r²SCAN gives BaIrPtO6 in P312 a net spin moment of 0.3 μ_B/atom.
r²SCAN gives BaPd3In in Imma an ε1 at 633 nm of 1.4 and an imaginary part of the dielectric function at 633 nm of 21.